DFT results

Rb2CuVS4 in Fddd / r²SCAN+rVV10 / energy required to release solid S: 1.31 eV/atom / first-stage gravimetric sulfur release capacity: 7.3 %